According to r²SCAN, CaIrIn$_4$ [Pmma, orthorhombic] has a unit cell volume (12 atoms) of 278.0 Å³.
At the r²SCAN0 level, Hf2TiO6 [P42/mnm] shows a unit cell volume of 209.7 Å³ and a number of atoms in the cell of 18.
According to r²SCAN+rVV10, α-thorium orthosilicate has a unit cell volume of 321.4 Å³ and a number of atoms in the cell of 24.
At the LDA level, Al$_3$P$_2$As [I-4m2, tetragonal] shows a unit cell volume (Z = 2) of 250.8 Å³.